Formula; Space group; System; Theory; Mean isomer shift δ with respect to CaSnO3 or SnO2 [mm/s]
DyFe6Sn6; Cmcm; recoil-free γ-ray resonance absorption by tin-119; r2SCAN; 1.77